Cr2Rh3 [I4/mmm], shear strain of +4.5% between the [110] and [001] directions | DFT (r2SCAN) | mean distance to the nearest neighbour 2.509 Å | shortest distance from Rh to its first shell of neighbours 2.497 Å | longest distance from Rh to its first shell of neighbours 2.920 Å
C8H26Al2N4 [P-1] | hybrid DFT (HSE06) | mean electron mass 1.10 m_e